## hexagonal GaN, vacancy-carbon pair (V_N–C_Ga)
r2SCAN meta-GGA results
remark: C_Ga–v_N can rearrange into a lower defect
relative energy of the most stable configuration found at 3.74 Å separation (q = +4, closest pair set to zero): 2.06 eV
relative energy of the most stable configuration found at 4.54 Å separation (q = +4, closest pair set to zero): 1.87 eV